Calculated properties

| Formula | Method | Conduction-band edge of the second layer above that of the first layer [eV] | Valence-band edge of the first layer above that of the second layer [eV] | Calculated E_g(first layer) [eV] | Calculated E_g(second layer) [eV] |
|---|---|---|---|---|---|
| In0.375Ga0.625As0.875Sb0.125/In0.625Ga0.375As on InP(001) | HSE06 + spin-orbit coupling | -0.108 | 0.142 | 0.502 | 0.536 |